First-principles data

PBEsol run on CoGa3 (space group P42/mnm, no. 136) finished: cell volume = 242.0 Å³, number of formula units Z = 4, volume per atom = 15.12 Å³
PBEsol run on Pt2Ni3Pd3Ge4Si4 (space group I4mm) finished: cell volume = 443.4 Å³, number of atoms in the cell = 32
MACE-MPA-0 (machine-learned potential) run on HfIrCuAl (space group Imm2, no. 44) finished: cell volume = 124.2 Å³, number of atoms in the cell = 8, volume per atom = 15.53 Å³
SevenNet-0 (machine-learned potential) run on ordered Ba0.5Ca0.5RuO3 (space group Pmn21, no. 31) finished: cell volume = 254.3 Å³, number of atoms in the cell = 20
r2SCAN run on Li6Tc4O17 (space group R-3) finished: cell volume (hexagonal axes) = 1230 Å³, number of atoms in the cell = 81
r2SCAN run on Sc3Sn4Si (space group P-6) finished: cell volume (Z = 1) = 183.0 Å³
r2SCAN run on Ti2V2Si3 (space group C2/m, no. 12) finished: cell volume = 199.5 Å³, number of formula units Z = 2
rVV10 run on WSTe (space group P2/m, no. 10) finished: cell volume = 132.6 Å³, number of atoms in the cell = 6